First-principles data

Ir<sub>2</sub>PtZn<sub>4</sub> [Cmmm]; r2SCAN; volume 15.0 Å³ per atom
D019 Mn<sub>3</sub>Ga [P6<sub>3</sub>/mmc], under an applied pressure of 4 GPa; PET-OMat-S (machine-learned potential) (remark: not the ground state); volume 11.5 Å³ per atom
LuCuGa2 [Cmcm]; r2SCAN; volume 16.8 Å³ per atom
Cd<sub>6</sub>Se<sub>3</sub>Te<sub>2</sub>S [P31m]; PET-MAD-S 1.6 (machine-learned potential); volume 30.2 Å³ per atom